Computed values

| Compound | Space group | Functional | Result |
|---|---|---|---|
| La4NiIn | P21/m | DFT (r2SCAN) | quadrupole coupling size (In) 42.6 MHz; highest NQR line (In) 6.91 MHz |
| CaRb<sub>2</sub>BrCl<sub>3</sub> | Immm | r2SCAN+rVV10 | quadrupole coupling size (Ca) 1.16 MHz; highest NQR line (Ca) 0.238 MHz; field gradient Vzz (Br) 4.56 ×10²¹ V/m²; field gradient's asymmetry (Br) 0.68; quadrupole coupling size (Br) 34.0 MHz; highest NQR line (Br) 18.3 MHz |